Simulation summary

Compound; Space group; Functional; Shear modulus of elasticity [GPa]; Modulus of elasticity in tension [GPa]
AlCoNi2; P4/mmm, tetragonal; r2SCAN meta-GGA; 92; 238